{"compound": "orthorhombic zinc orthosilicate (Zn2SiO4)", "space_group": "No. 31", "observed": "Zn2SiO4 (willemite, R-3): size of the birefringence 0.03 (at 589 nm), refractive index 1.691 (at 589 nm)", "method": "r2SCAN, of the electrons alone, at long wavelengths", "Δn": 0.014, "n": 1.727}